Calculated properties

Formula & Symmetry & Theory & Field gradient Vzz (Rb) [×10²¹ V/m²] & Field gradient's asymmetry (Rb) & Quadrupole coupling size (Rb) [MHz] & Highest NQR line (Rb) [MHz] & Field gradient Vzz (Rh) [×10²¹ V/m²] & Field gradient's asymmetry (Rh) \\
\hline
RbRh(SO$_4$)$_2$ & C2/m, monoclinic & r2SCAN & -4.90 & 0.48 & 15.8 & 8.20 & 1.63 & 0.48 \\